First-principles data

Calculations on orthorhombic CrTl5F9 (space group #26) with PBE+U yield a cell volume V of 607.2 Å³, a number of formula units Z of 2 and a volume per atom of 20.24 Å³.
Calculations on Hf2RuIr (space group P4/mmm) with DFT (r2SCAN) yield a cell volume V (4 atoms) of 68.48 Å³.
Calculations on TiPtS2Se2 (space group C2/m) with rVV10 yield a cell volume V of 257.3 Å³ and a number of formula units Z of 2.
Calculations on rhombohedral InRh3Ca2 (space group #166) with DFT (r2SCAN) yield a cell volume V (hexagonal axes, Z = 3) of 344.3 Å³.
With DFT (r2SCAN), we obtain for monoclinic Ti4HfN (space group #15) a cell volume V of 379.4 Å³, a number of formula units Z of 4 and a volume per atom of 15.81 Å³.
With hybrid DFT (HSE06), we obtain for monoclinic SnFeLaCaO6 (space group #7) a cell volume V (Z = 2) of 247.0 Å³.
With hybrid DFT (HSE06), we obtain for monoclinic LuRbSiO4 (space group #4) a cell volume V (Z = 2) of 221.6 Å³.
With hybrid DFT (HSE06), we obtain for trigonal Bi2MnSr3O9 (space group #164) a cell volume V of 210.1 Å³, a number of atoms in the cell of 15 and a volume per atom of 14.00 Å³.